First-principles data

Formula & Symmetry & Theory & Result \\
\hline
CSi$_{5}$ & Imm2, No. 44 & r²SCAN & unit cell volume (12 atoms) 196.1 Å³ \\
TiGa$_{3}$N$_{4}$ & Pm-3m, No. 221 & PBEsol & unit cell volume (Z = 1) 76.89 Å³ \\